DFT results

SnSiTe2 in Pm, temperature: 300, mass of: Si, mass: 72.6 | Boltzmann equation in r2SCAN+rVV10, with Si's mass set to 72.6 | wave-like tunneling fraction of the lattice thermal conductivity at 300 K from the Boltzmann transport equation in r2SCAN with the mass of one element altered 5.49 % | relative weight of four-phonon processes in the scattering of heat-conducting phonons at 300 K after changing the mass of one atomic species (r2SCAN Boltzmann transport) 10.6 % | κ-weighted median phonon MFP at 300 K with mass substitution on one element (Boltzmann transport, r2SCAN meta-GGA) 7.5 nm | κph,a (300 K, r2SCAN BTE, modified mass for one atomic species) 1.75 W/(m·K) | κl,b (300 K, BTE, r2SCAN, mass substitution on one element) 2.48 W/(m·K) | r²SCAN Boltzmann transport lattice thermal conductivity κ_lat along c at 300 K with an artificial mass for one element 1.57 W/(m·K)
Ba2Cu2ThS5 in C2/m, temperature: 300, mass of: Cu, mass: 250.0 | Boltzmann equation in r2SCAN+rVV10, with Cu's mass set to 250 | wave-like tunneling fraction of the lattice thermal conductivity at 300 K from the Boltzmann transport equation in r2SCAN with the mass of one element altered 8.81 % | relative weight of four-phonon processes in the scattering of heat-conducting phonons at 300 K after changing the mass of one atomic species (r2SCAN Boltzmann transport) 9.3 % | κ-weighted median phonon MFP at 300 K with mass substitution on one element (Boltzmann transport, r2SCAN meta-GGA) 28.9 nm | κph,a (300 K, r2SCAN BTE, modified mass for one atomic species) 1.09 W/(m·K) | κl,b (300 K, BTE, r2SCAN, mass substitution on one element) 1.76 W/(m·K) | r²SCAN Boltzmann transport lattice thermal conductivity κ_lat along c at 300 K with an artificial mass for one element 1.27 W/(m·K)
CaMgGeO4 olivine, temperature: 300, mass of: Mg, mass: 40.1 | Boltzmann equation in r2SCAN, with Mg's mass set to 40.1 | wave-like tunneling fraction of the lattice thermal conductivity at 300 K from the Boltzmann transport equation in r2SCAN with the mass of one element altered 5.77 % | relative weight of four-phonon processes in the scattering of heat-conducting phonons at 300 K after changing the mass of one atomic species (r2SCAN Boltzmann transport) 3.4 % | κ-weighted median phonon MFP at 300 K with mass substitution on one element (Boltzmann transport, r2SCAN meta-GGA) 44.0 nm | κph,a (300 K, r2SCAN BTE, modified mass for one atomic species) 4.79 W/(m·K) | κl,b (300 K, BTE, r2SCAN, mass substitution on one element) 7.07 W/(m·K) | r²SCAN Boltzmann transport lattice thermal conductivity κ_lat along c at 300 K with an artificial mass for one element 8.00 W/(m·K)
Al2WO6 (aluminum tungsten oxide) in P-31m, no. 162, temperature: 300, grain: 20, mass of: W, mass: 27.0 | Boltzmann equation in r2SCAN, with W's mass set to 27 | wave-like tunneling fraction of the lattice thermal conductivity at 300 K from the Boltzmann transport equation in r2SCAN with the mass of one element altered 2.04 % | relative weight of four-phonon processes in the scattering of heat-conducting phonons at 300 K after changing the mass of one atomic species (r2SCAN Boltzmann transport) 3.7 % | κ-weighted median phonon MFP at 300 K with mass substitution on one element (Boltzmann transport, r2SCAN meta-GGA) 35.5 nm | κph,a (300 K, r2SCAN BTE, modified mass for one atomic species) 29.63 W/(m·K) | κl,b (300 K, BTE, r2SCAN, mass substitution on one element) 29.63 W/(m·K) | r²SCAN Boltzmann transport lattice thermal conductivity κ_lat along c at 300 K with an artificial mass for one element 34.53 W/(m·K)
MgZnPtO4 (magnesium zinc platinum oxide) in Imma, no. 74, temperature: 300, mass of: Pt, mass: 24.3 | Boltzmann equation in r2SCAN, with Pt's mass set to 24.3 | wave-like tunneling fraction of the lattice thermal conductivity at 300 K from the Boltzmann transport equation in r2SCAN with the mass of one element altered 2.00 % | relative weight of four-phonon processes in the scattering of heat-conducting phonons at 300 K after changing the mass of one atomic species (r2SCAN Boltzmann transport) 5.0 % | κ-weighted median phonon MFP at 300 K with mass substitution on one element (Boltzmann transport, r2SCAN meta-GGA) 176.0 nm | κph,a (300 K, r2SCAN BTE, modified mass for one atomic species) 20.20 W/(m·K) | κl,b (300 K, BTE, r2SCAN, mass substitution on one element) 27.53 W/(m·K) | r²SCAN Boltzmann transport lattice thermal conductivity κ_lat along c at 300 K with an artificial mass for one element 22.05 W/(m·K)
BaTa2O6 (barium tantalum oxide) in Pbam, no. 55, temperature: 300, mass of: Ba, mass: 87.6 | Boltzmann equation in r2SCAN, with Ba's mass set to 87.6 | wave-like tunneling fraction of the lattice thermal conductivity at 300 K from the Boltzmann transport equation in r2SCAN with the mass of one element altered 9.97 % | relative weight of four-phonon processes in the scattering of heat-conducting phonons at 300 K after changing the mass of one atomic species (r2SCAN Boltzmann transport) 5.5 % | κ-weighted median phonon MFP at 300 K with mass substitution on one element (Boltzmann transport, r2SCAN meta-GGA) 9.6 nm | κph,a (300 K, r2SCAN BTE, modified mass for one atomic species) 3.11 W/(m·K) | κl,b (300 K, BTE, r2SCAN, mass substitution on one element) 2.31 W/(m·K) | r²SCAN Boltzmann transport lattice thermal conductivity κ_lat along c at 300 K with an artificial mass for one element 9.74 W/(m·K)